## calcium gold fluoride CaAu<sub>2</sub>F<sub>12</sub> (space group P-4m2, tetragonal)
r²SCAN+rVV10 results
cell volume (Z = 1): 233.8 Å³
volume per atom: 15.59 Å³

## HfZr3O8 (space group P2/m)
GGA-PBEsol results
cell volume: 151.8 Å³
number of atoms in the cell: 12

## niobium vanadium oxide NbV<sub>2</sub>O<sub>6</sub> (space group P2<sub>1</sub>, monoclinic)
r²SCAN results
cell volume (Z = 2): 189.9 Å³

## InAlPAs (space group Pmm2, orthorhombic)
r²SCAN+D4 results
cell volume: 95.81 Å³
number of formula units Z: 1

## PdTe<sub>2</sub>Cl<sub>6</sub> (space group P-1, triclinic)
r²SCAN+rVV10 results
cell volume: 251.5 Å³
number of formula units Z: 1

## barium lead titanium oxide BaPbTi<sub>2</sub>O<sub>6</sub> (space group Pmm2, orthorhombic)
GGA-PBEsol results
cell volume: 126.4 Å³
number of formula units Z: 1
volume per atom: 12.64 Å³

## HgCd3Ge2S8 (space group P-4)
HSE06+D3 results
cell volume: 337.1 Å³
number of atoms in the cell: 14
volume per atom: 24.08 Å³

## cubic SrSnO<sub>3</sub>
GGA-PBEsol results
cell volume: 67.12 Å³
number of atoms in the cell: 5